Calculated properties

According to diffusion Monte Carlo on cohesion (with LDA's fixed nodes, against r2SCAN+rVV10), SbSiTe₃ (space group R3̄) has a DMC correction to E_coh of -0.16 eV atom⁻¹.